DFT results

* ScGaO3 in P63cm, wavelength: 193, thickness: 2000, diameter: 50, bias: 3, gap: G0W0, bands: semilocal: a photodiode's simulation (drift-diffusion, with G0W0's gap and AMSET on r2SCAN's bands) photodiode cut-off frequency 9.18 GHz, QE (λ = 193 nm) 100 %, bandwidth-efficiency product (BEP) 9.18 GHz, J_sat 1013.5 A/cm²
* Al4As2S3 in Cc, wavelength: 266, thickness: 1200, diameter: 40, bias: 3, gap: HSE06, bands: semilocal: a photodiode's simulation (drift-diffusion, with HSE06's gap and AMSET on r2SCAN's bands) photodiode cut-off frequency 15.01 GHz, QE (λ = 266 nm) 100 %, bandwidth-efficiency product (BEP) 15.01 GHz, J_sat 1043.8 A/cm²
* BaAg4Te3 in Cmcm, wavelength: 850, thickness: 1500, diameter: 30, bias: 3, gap: HSE06, bands: hse06, electron mobility: 250, hole mobility: 35: a photodiode's simulation (drift-diffusion from r2SCAN+rVV10 and HSE06, with an input set by hand) (remark: with an input set by hand) photodiode cut-off frequency 11.23 GHz, QE (λ = 850 nm) 100 %, bandwidth-efficiency product (BEP) 11.22 GHz, J_sat 1277.2 A/cm²
* As4Ga2HgSi in I-42m, wavelength: 940, thickness: 600, diameter: 5, bias: 1.2, gap: HSE06, bands: hse06: a photodiode's simulation (drift-diffusion, with HSE06's gap and carriers and r2SCAN's spectrum) photodiode cut-off frequency 70.36 GHz, QE (λ = 940 nm) 79 %, bandwidth-efficiency product (BEP) 55.49 GHz, J_sat 27888.4 A/cm²
* HfSiO4 in I41/amd: a photodiode's simulation (drift-diffusion, with HSE06's gap and AMSET on r2SCAN's bands) (remark: for evenly absorbed light, since the calculation absorbs none) photodiode cut-off frequency 1.11 GHz, J_sat 407.9 A/cm²